Formula  Space group  System  Functional  Remark  Formation energy (E_F = E_g/2) [eV]
Al4GeO8  C2/m  Si on Al's site, site 4i at 0.46 0 0.29, in the growth that favours it most  r2SCAN with HSE06 band edges  further charges may be stable  0.36